Computed values

cubic BaSrAuSb (barium strontium gold antimonide) (No. 216) by r2SCAN+rVV10 and r2SCAN (remark: signs depend on the cell's orientation) → piezoelectric coefficient d14 5.4 pC/N
triclinic Bi2MnGaO6 (bismuth manganese gallium oxide) (No. 1) by r2SCAN+U and HSE06 (remark: signs depend on the cell's orientation) → piezoelectric coefficient d31 16.4 pC/N, piezoelectric coefficient d32 19.3 pC/N, piezoelectric coefficient d33 -59.1 pC/N, piezoelectric coefficient d34 -14.3 pC/N, piezoelectric coefficient d35 3.7 pC/N, piezoelectric coefficient d36 -1.2 pC/N